{"formula": "Cr-Ir-Au compound CrIrAu", "sg": "#129", "xc": "DFT-r2SCAN", "unit cell volume (Z = 2) [Å³]": 90.54}
{"formula": "magnesium cadmium oxide (Mg3CdO4)", "sg": "#187", "xc": "DFT-HSE06", "cell volume V [Å³]": 99.23, "number of formula units Z": 1, "volume per atom [Å³]": 12.40}